Computed values

| Formula | Space group | Method | Result |
|---|---|---|---|
| Cu-Al compound CuAl | Pm3̄m, cubic | LDA | unit cell volume 25.03 Å³; number of formula units Z 1 |
| half-Heusler YNiBi | - | PBEsol | unit cell volume 261.5 Å³; number of formula units Z 4; volume per atom 21.80 Å³ |
| Sn₂ZrS₂Se₄ | P3̄m1, trigonal | rVV10 | unit cell volume (9 atoms) 232.5 Å³ |
| Y-Pt-Cu compound YPtCu₄ | F4̄3m, cubic | r²SCAN | unit cell volume (Z = 4) 342.0 Å³ |
| cubic RuTe₂ | - | PBE | unit cell volume (12 atoms) 269.5 Å³ |
| Pb₂SSe | P4/mmm, tetragonal | LDA | unit cell volume 103.3 Å³; number of formula units Z 1 |
| Zr₅NbN₆ (zirconium niobium nitride) | P6̄m2, hexagonal | r²SCAN | unit cell volume (Z = 1) 141.6 Å³ |
| Ru2AlGa | P4/mmm | PBEsol | unit cell volume 53.01 Å³; number of formula units Z 1 |